Tl8Sn8SbP7S32 (P1, triclinic)
functional: HSEsol
volume of the unit cell (56 atoms): 1398 Å³

Ta4Fe4Ru4Al3Sn (P-43m, cubic)
functional: r2SCAN meta-GGA
volume of the unit cell: 225.8 Å³
number of atoms in the cell: 16

CuAlN2 (I-42d, tetragonal)
functional: r2SCAN+rVV10
volume of the unit cell: 169.9 Å³
number of atoms in the cell: 16
volume per atom: 10.62 Å³

scheelite thorium germanate
functional: r2SCAN meta-GGA
volume of the unit cell (Z = 4): 306.5 Å³

SiGeS4O12 (P-1, triclinic)
functional: r2SCAN meta-GGA
volume of the unit cell: 226.9 Å³
number of formula units Z: 1
volume per atom: 12.61 Å³

Hf2N (P-3m1)
functional: TM
volume of the unit cell (3 atoms): 45.85 Å³

ZrNi4P2 (P42/mnm, tetragonal)
functional: r2SCAN meta-GGA
volume of the unit cell (Z = 2): 168.6 Å³

iron oxybromide (FeOBr) (Pmmn, orthorhombic)
functional: r2SCAN+U+rVV10
volume of the unit cell: 108.2 Å³
number of atoms in the cell: 6

Cu2In2SiS6 (C2, monoclinic)
functional: r2SCAN meta-GGA
volume of the unit cell: 471.0 Å³
number of formula units Z: 2

Bi8Se9 (R-3m, rhombohedral)
functional: r2SCAN+rVV10
volume of the unit cell (hexagonal axes, Z = 3): 1518 Å³

Ba3Cd2As4 (C2/m, monoclinic)
functional: r2SCAN meta-GGA
volume of the unit cell: 540.2 Å³
number of formula units Z: 2
volume per atom: 30.01 Å³

RuAsTe (P21/c)
functional: r2SCANh
volume of the unit cell (12 atoms): 236.2 Å³

Zr2NiRh5B2 (I4/mmm, tetragonal)
functional: r2SCAN meta-GGA
volume of the unit cell (Z = 2): 271.8 Å³

CdSnO3 (C2/m)
functional: MACE-MPA-0 (machine-learned potential)
volume of the unit cell (20 atoms): 278.6 Å³

TmZnGe (P63/mmc)
functional: r2SCAN meta-GGA
volume of the unit cell: 231.6 Å³
number of formula units Z: 4

hexagonal nickel selenide
functional: DFT (PBEsol)
volume of the unit cell (4 atoms): 58.93 Å³
volume per atom: 14.73 Å³

K2BeSiSe4 (Fddd)
functional: r2SCAN+rVV10
volume of the unit cell (Z = 8): 1741 Å³

HfSn3SSe7 (P3m1, trigonal)
functional: rVV10
volume of the unit cell: 316.2 Å³
number of atoms in the cell: 12
volume per atom: 26.35 Å³

SnSiGe2O8 (P2/m, monoclinic)
functional: DFT (PBE)
volume of the unit cell (12 atoms): 119.7 Å³

Ca5Sb2OTe (P4/mmm, tetragonal)
functional: HSE06 hybrid DFT
volume of the unit cell: 246.4 Å³
number of atoms in the cell: 9

SbC2N2F5 (Cmcm)
functional: HSE06+D3
volume of the unit cell: 666.8 Å³
number of atoms in the cell: 40
volume per atom: 16.67 Å³

ZrHf2O6 (Cm, monoclinic)
functional: OFR2
volume of the unit cell: 231.3 Å³
number of atoms in the cell: 18

Er3Ir3Ga8 (Immm, orthorhombic)
functional: r2SCAN meta-GGA
volume of the unit cell: 493.4 Å³
number of atoms in the cell: 28

Ca5LaGe3 (Imm2, orthorhombic)
functional: r2SCAN meta-GGA
volume of the unit cell: 559.1 Å³
number of formula units Z: 2

2H-gold
functional: r2SCAN-L
volume of the unit cell (2 atoms): 36.30 Å³

Tl2Hg3Se4 (C2/c, monoclinic)
functional: SCAN
volume of the unit cell: 1044 Å³
number of formula units Z: 4

Hf3Os2Au2 (R3)
functional: r2SCAN meta-GGA
volume of the unit cell (hexagonal axes): 747.6 Å³
number of atoms in the cell: 42
volume per atom: 17.80 Å³

calcium hafnate (CaHfO3) (R-3c, rhombohedral)
functional: vdW-DF-cx
volume of the unit cell (hexagonal axes, Z = 6): 387.1 Å³

SnAsSe3 (R3m, rhombohedral)
functional: r2SCAN+rVV10
volume of the unit cell (hexagonal axes, 15 atoms): 365.7 Å³

K2PdH5 (P4/mmm, tetragonal)
functional: r2SCAN+rVV10
volume of the unit cell (Z = 1): 122.8 Å³
volume per atom: 15.35 Å³

Ba2Sr2Ag4SbAs3 (Cm, monoclinic)
functional: HSE06 hybrid DFT
volume of the unit cell: 657.9 Å³
number of formula units Z: 2

La5Au2Ga (I4/mcm)
functional: r2SCAN meta-GGA
volume of the unit cell: 949.4 Å³
number of atoms in the cell: 32